First-principles data

MgSeTe$_4$Zn$_4$ [No. 160] | PBEsol | cell volume V (hexagonal axes) 833.1 Å³ | number of formula units Z 3
Sr2CaNBi [P4/mmm] | PET-MAD-S 1.6 (machine-learned potential) | cell volume V (Z = 1) 134.4 Å³ | volume per atom 26.88 Å³
RuTa$_4$W$_3$ [No. 47] | r2SCAN | cell volume V (8 atoms) 131.8 Å³
Hf$_2$N$_4$NbV [No. 156] | r2SCAN | cell volume V 85.10 Å³ | number of formula units Z 1
Ag$_2$AuMg$_4$ [No. 166] | r2SCAN | cell volume V (hexagonal axes) 411.6 Å³ | number of formula units Z 3
IrSnTa [No. 216] | r2SCAN | cell volume V (12 atoms) 237.6 Å³ | volume per atom 19.80 Å³
cubic perovskite F$_3$KMn [No. 221] | r²SCAN+U | cell volume V (Z = 1) 73.90 Å³ | volume per atom 14.78 Å³
RbNdTe2 [R-3m] | r²SCAN+rVV10 | cell volume V (hexagonal axes) 466.2 Å³ | number of formula units Z 3 | volume per atom 38.85 Å³